Sb₃Te₂Se₂ (space group C2/m)
functional: PET-OMAD-S (machine-learned potential)
unit cell volume: 414.0 Å³
number of atoms in the cell: 14

HfNb2CrC4 (space group R3m)
functional: r2SCAN
unit cell volume (hexagonal axes): 264.2 Å³
number of atoms in the cell: 24

strontium calcium lutetium oxide SrCaLu₄O₈ (space group Amm2)
functional: SevenNet-l3i5 (machine-learned potential)
cell volume: 388.1 Å³
number of formula units Z: 2

ordered Cs₀.₅Rb₀.₅CaH₃ (space group Fm3̄m)
functional: r2SCAN
cell volume V: 760.8 Å³
number of atoms in the cell: 40
volume per atom: 19.02 Å³

intermetallic WRuCu₂ (space group I4̄m2)
functional: PET-OMat-S (machine-learned potential)
unit cell volume: 106.9 Å³
number of atoms in the cell: 8

Cs2AuCuSe2 (space group C2/m)
functional: PBEsol
unit cell volume (12 atoms): 442.1 Å³
volume per atom: 36.84 Å³

lithium indium telluride LiInTe₂ (space group P3m1)
functional: PET-OMat-S (machine-learned potential)
cell volume V: 136.3 Å³
number of atoms in the cell: 4

Sn₄CuLiZrHf (space group Pmm2)
functional: MACE-MPA-0 (machine-learned potential)
volume of the unit cell (8 atoms): 162.7 Å³